Computed values

K$_2$YUTe$_4$ [P2/m]
functional: DFT-HSE06
computed least direct gap: 1.31 eV

CdIn$_2$GeAs$_4$ [I$\bar{4}$2m]
functional: DFT-r2SCAN
remark: doubtful: the gap is so narrow that the bands may be crossed or inverted
computed band gap: 0.07 eV

FeIrO4 [Cmmm]
functional: DFT-r2SCAN
magnetic moment: 0.52 μB per atom

RbCeHgSe$_3$ [Cmcm]
functional: DFT-HSE06
computed least direct gap: 2.29 eV

Ta$_2$Se$_3$ (10$\bar{1}$) [P2$_1$/m]/BaTiO$_3$ (110) [P4mm]
functional: r2SCAN+rVV10
remark: this method failed a lab check: work of separation
work of separation: 0.71 J/m²

Co$_4$Pt$_5$ [I4/mmm]
functional: DFT-PBEsol
electron phonon coupling lambda (carriers by spin, minority): 0.64
transport electron phonon coupling (carriers by spin, minority): 0.62

(0001)-oriented Mo$_2$O$_3$ surface [R$\bar{3}$c]
functional: DFT-r2SCAN
surface energy: 3.29 J/m²

Li2O [P42/mnm], started as P42/mnm
functional: DFT-PBEsol
lowest optical phonon at the zone centre (negative if imaginary): 148.7 cm⁻¹